Calculated properties

Ba2(C2HO4)2(C2O4)·2H2O (P2_1/c) by r2SCAN+rVV10 → NN H–O separation 0.98 angstrom, NN C–O separation 1.22 angstrom, NN Ba–O separation 2.68 angstrom
ordered Hf0.5Zr1.5MoGe2 (Amm2) by optB86b-vdW (remark: doubtful: it includes the strain energy of another functional's geometry) → E_mix (ref. Hf2MoGe2 and Zr2MoGe2, both P4/mbm) -0.141 meV/atom
Sr-Au-Sn compound Sr2Au3Sn (Pmm2) by r²SCAN → Au 5d electron count per atom (filled states) 9.8, normalized first moment of the occupied Au 5d projected density of states about E_F -4.48 eV, Sn 5s electron count per atom (filled states) 1.7, normalized first moment of the occupied Sn 5s projected density of states about E_F -7.35 eV, Sn 5p electron count per atom (filled states) 3.4, normalized first moment of the occupied Sn 5p projected density of states about E_F -2.32 eV
barium strontium calcium sulfide (Ba3Sr2CaS6) (C2/m) by r2SCAN+rVV10 → second-order elastic constant C11 88.2 GPa, second-order elastic constant C12 27.5 GPa, second-order elastic constant C13 35.9 GPa, second-order elastic constant C22 88.1 GPa, second-order elastic constant C23 35.9 GPa, second-order elastic constant C33 84.4 GPa
NaMg3AlMo5O20 (P-1) by r²SCAN → Pugh ratio (K/G) 2.01, longitudinal speed of sound 5.54 km s⁻¹, transverse acoustic velocity 3.03 km s⁻¹, Debye sound velocity v_D 3.38 km s⁻¹, Debye temperature 421 K, minimum lattice thermal conductivity 1.1 W m⁻¹ K⁻¹
m-zirconia, Ti_Zr-Sr_Zr associate by r²SCAN (remark: the host may rearrange around Sr_Zr–Ti_Zr(0)) → metastable acceptor ionization energy (0/1-) 0.72 eV
La3Pt2AgIn3 (P-62m) by r²SCAN → EFG tensor eigenvalue V_zz for La -6.91 ×10²¹ V/m², η of the EFG at La 0.38, modulus of the lanthanum nuclear quadrupole coupling e²Qq/h 34.4 MHz, highest NQR transition frequency for La 7.27 MHz, EFG tensor eigenvalue V_zz for Ag 2.33 ×10²¹ V/m², η of the EFG at Ag 0.00
W3NbSSe7 (P3m1) by rev-vdW-DF2 → cell volume per atom 20.5 Å3/atom
Mg-Cu-Ni-In compound MgCuNiIn (F-43m) by RPA@r2SCAN → ΔH_f -0.16 eV per atom
Rb3Bi4O12 (Im-3m) by r²SCAN → bulk modulus B 95 GPa
Y-Pd-Al compound Y6PdAl (I4/mmm) by r²SCAN → number of interstitial electrons per formula unit 0.26
sodium cerium scandium sulfide (Na3CeSc2S6) (C2/m) by r²SCAN → energy above hull (E_hull) 24 meV/atom, cohesive energy (E_coh) 4.77 eV per atom, crystallographic density D_x 3.13 g/cm^3
C9H6BrNO2 (P2_1/c) by r2SCAN+rVV10 shifted to the HSE06 gap → index of refraction at 4° to the a-axis for a wavelength of 589 nm 1.54, refractive index n along [010] at λ = 589 nm 2.00, refractive index at 589 nm for light polarized nearly perpendicular to the ab plane 2.14
potassium sodium protactinium fluoride (KNaPaF6) (P-3) by r²SCAN → energy above hull (E_hull) 0.0 meV/atom, cohesive energy (E_coh) 5.22 eV per atom, crystallographic density D_x 5.12 g/cm^3, ΔH_f (incl. SOC) -3.714 eV per atom
In-Ga-Bi compound In7Ga2Bi2 (C2/m) by r²SCAN → EFG tensor eigenvalue V_zz for Ga 1.44 ×10²¹ V/m², η of the EFG at Ga 0.65, modulus of the gallium nuclear quadrupole coupling e²Qq/h 5.94 MHz, highest NQR transition frequency for Ga 3.17 MHz, EFG tensor eigenvalue V_zz for Bi 19.4 ×10²¹ V/m², η of the EFG at Bi 0.08
calcium magnesium ruthenium oxide (Ca2MgRuO6) (C2/m) by r²SCAN → T_ord (mean field) 264 K, Curie-Weiss temperature θ_CW 264 K, bandwidth of spin-wave excitations 115 meV
strontium molybdenum nitride (SrMoN3) (P1), Si_N center, Wyckoff site 1a, x = 0.65, y = 0.38, z = 0.68 by HSE → (3+/2+) thermodynamic transition level above the valence band edge 0.70 eV, (3+/2+) thermodynamic transition level below the conduction band edge 0.72 eV
Ag2Tl2GeTe4 (Fmm2) by r2SCAN+rVV10 → net spin moment 0.00 μB per atom
Ag7Al3 (C2/m), +1.5% shear strain between [001] and [010] by r²SCAN (remark: doubtful) → DOS within ~0.2 eV of E_F 0.229 states/eV per atom
Sc-Ag-Al compound Sc4AgAl12 (Im-3m) by r²SCAN → Re ε_r at 633 nm wavelength -6.0, imaginary part of the dielectric function at 633 nm 32
RhSi3P2 (P1) by r²SCAN (remark: signs depend on the cell's orientation) → piezoelectric coefficient d11 -0.4 pC/N, piezoelectric coefficient d12 -0.1 pC/N, piezoelectric coefficient d13 0.1 pC/N, piezoelectric coefficient d14 0.1 pC/N, piezoelectric coefficient d15 -0.2 pC/N, piezoelectric coefficient d16 -0.3 pC/N
RhAsP (P2_1) by r²SCAN → electron DOS mass m_de 3.5 m0, N_c at 300 K 1.7e+20 cm^-3, energy of the next conduction band above the lowest one 0.00 eV, m_h 0.42 m0, m_h* (DOS) 0.98 m0, effective density of states in the valence band at 300 K 2.4e+19 cm^-3
aluminum sulfide (C2/m), in the unit cell of Ga2S3 by HSE06+D3(BJ) → theoretical energy gap 3.19 eV; vs expt.: unstrained Al2S3 (α, P61): band gap = 4.1 eV (300 K)
CeW2Si2C (P4/mmm) by r²SCAN → N(E_F) with SOC 0.45 per eV per atom
In3TlH4Se4 (P1) by rVV10 → lowest Γ-point phonon frequency excluding acoustic modes (imaginary reported as negative) 31.06 cm-1
Ga4CO4 (Cmc2_1) by r²SCAN → B 118 GPa
Ta-W compound Ta15W (Pm-3m) by r²SCAN → shear modulus G 67.9 GPa, Young's modulus of elasticity 184 GPa, Poisson ratio (ν) 0.35, crystallographic density D_x 16.8 g/cm^3, B 208 GPa, universal elastic anisotropy (A_U) 0.08
ordered Rb1.5K0.5TlI3 (C2/m) by r2SCAN+rVV10 → conduction-band effective mass 0.58 m0
Co-Cu-Ga compound CoCu14Ga (Amm2) by r²SCAN → mean Bader effective charge Q_B of Co 0.05 e, mean Bader effective charge Q_B of Cu -0.02 e, mean Bader effective charge Q_B of Ga 0.25 e
zirconium aluminum antimonide (Zr5AlSb3) (P6_3/mcm) by r²SCAN → pressure coefficient dω/dp of the highest optical phonon 3.6 cm-1/GPa, mode Grüneisen parameter γ(ω_max) 1.20, γ_min for phonon modes with ω ≥ 50 cm-1 0.8, incompressibility 117 GPa
ordered LiTa0.75Nb0.25O3 (R3), V_Li center, Wyck. 3a, frac. coords. 0 0 0.5, most defect-favoring growth limit by r2SCAN with HSE06 band edges → formation energy at the VBM for charge state 0 2.20 eV, formation energy at the VBM for charge state -1 3.15 eV
calcium yttrium magnesium oxide (Ca2YMgO) (P4/mmm) by r²SCAN → Ca 3d PDOS at E_F (states/eV/Ca atom) 0.43, Y 4d PDOS at E_F (states/eV/Y atom) 0.62, O 2p PDOS at E_F (states/eV/O atom) 0.013